First-principles data

* monoclinic Hg2TeBr3 (P21/c): r2SCAN+rVV10 electron mass within layers 0.75 m_e, electron density of states mass 1.9 m_e, effective density of conduction states at 300 K 6.4e+19 per cm³, distance to the next conduction band 0.00 eV, hole mass 2.1 m_e, hole mass within layers 2.8 m_e